Computed values

Crystal	Space group	Method	Result
In5AlGa2Te8	C2	r²SCAN	cell volume 1017 Å³; number of formula units Z 2; volume per atom 31.79 Å³
WMoC$_2$	#44	r²SCAN	cell volume 83.04 Å³; number of formula units Z 2
TiNi$_3$In$_2$	#123	PBEsol	cell volume 86.03 Å³; number of atoms in the cell 6
Mg	#229	PBEsol	cell volume (2 atoms) 44.74 Å³